DFT-r2SCAN run on Bi₃Ba₂RbO₉ (P3̄m1) finished: average volume per atom = 16.1 Å³ per atom
DFT-r2SCAN run on CdBa₃Sb₂O₉ (P3̄m1) finished: ΔEf = -2.28 eV per atom